Simulation summary

| Crystal | Space group | Theory | Result |
|---|---|---|---|
| RbAgMg2Sb2 | P4mm | DFT (PBEsol) | unit cell volume 183.0 Å³; number of atoms in the cell 6 |
| Cd-Li compound CdLi5 | P-62m, hexagonal | PET-MAD-S 1.6 (machine-learned potential) | unit cell volume (6 atoms) 111.1 Å³ |
| TaCoNi | Imma | revTPSS | unit cell volume (Z = 4) 148.1 Å³ |
| CdHgMg4Se8Sn2 | Pm, monoclinic | r2SCAN meta-GGA | unit cell volume 450.1 Å³; number of formula units Z 1 |
| Ni2In3 | P-3m1 | r2SCAN meta-GGA | unit cell volume 88.23 Å³; number of atoms in the cell 5 |
| C2Ge3Si7 | Cm, monoclinic | DFT-LDA | unit cell volume 407.0 Å³; number of atoms in the cell 24 |
| ZnGa3Sn | P21/m | r2SCAN meta-GGA | unit cell volume 199.5 Å³; number of atoms in the cell 10 |
| Hf2Co21B6 | Fm-3m | r2SCAN meta-GGA | unit cell volume (116 atoms) 1166 Å³ |
| yttrium scandium indium nitride (Y3Sc4InN8) | Pm, monoclinic | DFT (PBE) | unit cell volume 207.4 Å³; number of formula units Z 1 |
| N2SeTi2 | P63/mmc, hexagonal | DFT-LDA | unit cell volume 123.1 Å³; number of formula units Z 2 |
| diaspore (HAlO2) | Pnma | MACE-MPA-0+D3(BJ) (machine-learned potential) | unit cell volume (Z = 4) 118.8 Å³ |
| Zr-Pt-Zn compound Zr4PtZn | C2/m, monoclinic | PET-OMAD-S (machine-learned potential) | unit cell volume 234.3 Å³; number of atoms in the cell 12; volume per atom 19.52 Å³ |
| Na2Li2MoO4 | C2/m | DFT (PBEsol) | unit cell volume (Z = 2) 205.3 Å³; volume per atom 11.41 Å³ |
| tungsten tin selenide (WSnSe4) | Cm, monoclinic | rVV10 | unit cell volume (12 atoms) 300.4 Å³ |
| SbO2At | Cmcm | rVV10 | unit cell volume 347.2 Å³; number of atoms in the cell 16 |
| calcium cadmium arsenide (Ca2CdAs2) | Cmc21, orthorhombic | r2SCAN meta-GGA | unit cell volume (Z = 4) 509.6 Å³; volume per atom 25.48 Å³ |